Calculated properties

V₂Y₂CaSi₃O₁₂ in I4₁/acd, tetragonal
functional: r²SCAN
maximum magnetic moment on an individual atom: 2.18 μ_B
magnetic polarization J: 0.00 T
ferromagnetic stabilization energy relative to the lowest competing magnetic order: -10 meV per magnetic atom